First-principles data

DFT-HSE06 gives WCa$_3$O$_6$ (#14) (+1.2% equibiaxial strain in (100)) a first-shell Ca bond distance (max.) of 2.797 Å and a (100) out-of-plane strain of -0.839 %.